[r²SCAN] Sn1 Zn5 Zr6 (space group Immm): ρλ along the worst axis = 23.1 ×10⁻¹⁶ Ω m²
[r2SCAN+rVV10 with HSE06 band edges] BaTe2 (space group I4/mcm), Br on Te's site, in the growth that favours it most: formation energy (EF = Eg/2) = 0.96 eV
[LDA] As3 Ga4 In1 N2 (space group R3m) (remark: doubtful: it includes the strain energy of another functional's geometry): formation enthalpy = -0.2 eV atom⁻¹
[r²SCAN] tetragonal spinel trimanganese tetroxide: formation enthalpy = -2.1 eV atom⁻¹; vs measured: formation enthalpy -1386.6 kJ/mol (298 K)
[r2SCAN+rVV10] amorphous Sb57S43 (remark: a learned potential made the glass): ρ = 4.779 g/cc, Young's modulus = 24.163 GPa, average atomic coordination = 2.650, average bond length = 2.640 Å, formation energy = -0.093 eV atom⁻¹
[r²SCAN] Cs2 O4 Tc1 (space group Pnma): 5p-projected electron count per Cs site in the occupied bands = 5.9, DOS-weighted average of E − E_VBM over occupied Cs 5p states = -9.15 eV, 4d-projected electron count per Tc site in the occupied bands = 4.5, DOS-weighted average of E − E_VBM over occupied Tc 4d states = -6.45 eV, 2p-projected electron count per O site in the occupied bands = 4.9, DOS-weighted average of E − E_VBM over occupied O 2p states = -4.62 eV
[r2SCAN shifted to the HSE06 gap with spin–orbit coupling] Bi2 Cu1 K1 S4 (space group Cmc21): static refractive index n(0) = 3.31, electronic part of the relative permittivity (εel) = 10.9, n at 589 nm = 3.95, optical anisotropy Δn in the long-wavelength limit = 0.182, double refraction for 589 nm light = 0.217, photon energy at which the direct absorption coefficient reaches 1 μm⁻¹ = 1.03 eV
[r2SCAN with HSE06 band edges] AlP(001) contacted by ZrC (remark: this method failed a lab check: a barrier's change between two contacts on one III–V crystal; this method failed a lab check: a barrier's change between two nitrides or other such compounds on Si or Ge): Ec − EF at the interface = 0.54 eV, EF − Ev at the interface = 1.72 eV
[r2SCAN+rVV10] UNF3 (space group R-3c), (01-12) surface (remark: perhaps lowered by a distortion): γ_surf = 0.6 J/m2
[r²SCAN] BaPd2SnAs (space group I4/mmm): 5p-projected electron count per Sn site in the occupied bands = 2.8, centre of gravity of the occupied Sn 5p states with respect to the Fermi energy = -2.96 eV, 4s-projected electron count per As site in the occupied bands = 1.7, centre of gravity of the occupied As 4s states with respect to the Fermi energy = -11.06 eV, 4p-projected electron count per As site in the occupied bands = 3.9, centre of gravity of the occupied As 4p states with respect to the Fermi energy = -3.23 eV
[r2SCAN+rVV10] Ca4GeBr4 (space group C2/m): theoretical minimum direct band gap = 0.72 eV
[r2SCAN+rVV10] Br1 Cu1 O2 Ra2 (space group R-3m): 3d-projected electron count per Cu site in the occupied bands = 9.5, DOS-weighted average of E − E_VBM over occupied Cu 3d states = -1.47 eV, 2p-projected electron count per O site in the occupied bands = 5.4, DOS-weighted average of E − E_VBM over occupied O 2p states = -2.53 eV, 4p-projected electron count per Br site in the occupied bands = 5.8, DOS-weighted average of E − E_VBM over occupied Br 4p states = -3.43 eV
[r²SCAN] monoclinic hafnium dioxide (space group P21/c), carbon–titanium complex (C_O–Ti_Hf): trap level Et − Ev (4+/2+) = 1.55 eV, trap level Et − Ev (2+/2-) = 2.34 eV
[r²SCAN] Nb2MoO8 (space group Cm), (100) surface (remark: may be polar): γ_surf = 0.8 J/m2
[r2SCAN with spin–orbit coupling] Co5 Fe1 (space group P-62m): anisotropy constant K = -1.70 MJ/m³, magnetic anisotropy energy (MAE) = -0.12 meV per magnetic atom, total spin magnetisation (μ₀M_spin) = 2.06 T
[r2SCAN with HSE06 band edges] B2 Mg1 O5 Sr1 (space group P21/c), fluorine on the oxygen site (F_O), site 4e at 0.13 0.18 0.88, in the growth that favours it most: formation energy (EF = Eg/2) = 0.90 eV